Calculations on Au₆Cu₅Pt (Immm) with r2SCAN meta-GGA yield a ⟨ε_2^inter⟩ (800–2500 nm) of 24.
With DFT (PBEsol), we obtain for NbHfBa₂O₆ (Fm-3m) a modulus of elasticity in shear of 96 GPa and a Young's modulus E of 245 GPa.
Calculations on Mg₃Cd₃S₄Se₂ (P3m1) with r2SCAN meta-GGA yield a lowest zone-center optical phonon frequency (negative if imaginary) of 27.92 cm-1.
Calculations on GaSe(0001) [P6₃/mmc]/rhombohedral Sb₂Te₃(0001) with r2SCAN+rVV10 yield an ideal work of separation of 0.222 J/m^2, a shortest distance across the interface of 3.72 Å and an interface dipole barrier of -0.0472 eV.